First-principles data

When CuInCl4 in P2/m is calculated with LDA, the conventional cell volume (6 atoms) is 127.1 Å³. We ran r2SCAN on monoclinic Mg2AgAu3Zn10 in Cm and found that its unit-cell volume (32 atoms) is 511.1 Å³.